We ran DFT-r2SCAN on Ba2AuGa3Al4 (P-4m2) and found that its CIE L* is 81, its CIELAB red-green coordinate a* is 0.00, its CIE b* is 0.00 and its CIELAB chroma is 0.00.
We ran r²SCAN shifted to the HSE06 gap on La<sub>2</sub>Ca<sub>3</sub>N<sub>4</sub> (C2/m) and found that its n (λ = 589 nm, E at 43° to c) is 2.31, its 589 nm refractive index along an indicatrix axis inclined at 15° to a is 3.28 and its n (E ∥ b, λ = 589 nm) is 4.17.
When the BiIn<sub>3</sub>Ba(100) surface (I4mm) (9.8 Å film) is calculated with HISS (remark: doubtful: it includes the strain energy of another functional's geometry), the surface energy is 0.35 J/m^2.
We ran r²SCAN+U on SrCaFeSnO6 (F-43m) and found that its average volume of strontium atoms by Bader partitioning is 15.7 Å^3, its average volume of calcium atoms by Bader partitioning is 12.8 Å^3, its average volume of iron atoms by Bader partitioning is 6.5 Å^3, its average volume of tin atoms by Bader partitioning is 9.1 Å^3 and its average volume of oxygen atoms by Bader partitioning is 13.0 Å^3.